Calculated properties

| Crystal | Symmetry | System | Theory | Result |
|---|---|---|---|---|
| AgSbSO2F6 | P21/c | (10-1) facet, terminated by 4 F over F, from the bulk band edges | HSE | surface electron affinity 4.35 eV |
| LiTiSiN3 | Cc | - | r²SCAN | magnetic moment 0.00 μB per atom |
| Sc2AgSn | P4/mmm | tin-119 Mössbauer spectra | r²SCAN | isomer shift against CaSnO3 or SnO2 (Sn) 1.80 mm/s; quadrupole splitting (Sn) 0.85 mm/s; field gradient Vzz (Sn) -10.3 ×10²¹ V/m²; field gradient's asymmetry (Sn) 0.00 |
| ScTa4Fe5 | P4/mmm | - | PBEsol+DMFT | calculated band gap 0.00 eV |